| crystal | symmetry | theory | remark | result |
|---|---|---|---|---|
| AgLi7O4 | R-3m | MACE-MPA-0 (machine-learned potential) | - | unit cell volume (hexagonal axes) 485.8 Å³; number of formula units Z 3 |
| HfZr5N6O3 | Cm | MACE-MPA-0+D3(BJ) (machine-learned potential) | - | unit-cell volume 364.5 Å³; number of atoms in the cell 30 |
| K₂TlBiI₄Br₂ | No. 1 | GGA-PBEsol | - | unit cell volume (10 atoms) 430.3 Å³; volume per atom 43.03 Å³ |
| Mg₂Pb₃S₅ | No. 166 | PET-OMat-S (machine-learned potential) | - | unit cell volume (hexagonal axes) 695.4 Å³; number of formula units Z 3; volume per atom 23.18 Å³ |
| CsAlSe₂ | No. 15 | r²SCAN | - | unit cell volume (64 atoms) 2059 Å³ |
| KSbF5 | P1 | r2SCAN+rVV10 | - | volume of the conventional unit cell 226.7 Å³; number of atoms in the cell 14; volume per atom 16.19 Å³ |
| hexagonal close-packed Rh | - | MEAM (force field) | - | unit-cell volume (2 atoms) 27.46 Å³; volume per atom 13.73 Å³ |
| BiHg₂BeF₇ | No. 7 | HSE | - | unit cell volume (Z = 2) 381.0 Å³ |
| Zr₂O | No. 58 | r2SCAN+D3(BJ)-ATM | - | cell volume V 94.50 Å³; number of formula units Z 2 |
| β-AlCo | - | GGA-PBEsol | doubtful | cell volume V (Z = 1) 22.49 Å³; volume per atom 11.24 Å³ |
| CdAlSbSe | No. 160 | HSE | - | volume of the conventional unit cell (hexagonal axes) 348.4 Å³; number of atoms in the cell 12 |
| Nb2S5 | Pmmn | DFT-LDA | - | unit cell volume (14 atoms) 343.1 Å³; volume per atom 24.51 Å³ |